Computed values

Task: estimate the r²SCAN result for rock-salt BaS.
Answer: total magnetic moment per atom 0.0 μB per atom

Q: What does r²SCAN give for cubic AsBr₆Cs₂Tl (space group #225)?
A: The total magnetic moment per atom is 0.0 μB per atom.

Q: What does r2SCAN+U give for orthorhombic Cl₂Co₂O (space group #70)?
A: The total magnetic moment per atom is 0.0 μB per atom.

Q: What does PBEsol give for cubic BMg₂Ni₆ (space group #225)?
A: The total magnetic moment per atom is 0.0 μB per atom.

Q: What does r²SCAN give for Zn2SbI (space group Pna21)?
A: The total magnetic moment per atom is 0.0 μB per atom.

Q: What does r2SCAN+U give for trigonal MgNb₂O₆ (space group #143)?
A: The total magnetic moment per atom is 0.0 μB per atom.

Q: What does r2SCAN+rVV10 give for orthorhombic NdTe₃ (space group #63) (remark: 4f moments left out)?
A: The total magnetic moment per atom is 0.0 μB per atom.

Task: estimate the r2SCAN+rVV10 result for hexagonal NbS₂Tl (space group #187).
Answer: total magnetic moment per atom 0.0 μB per atom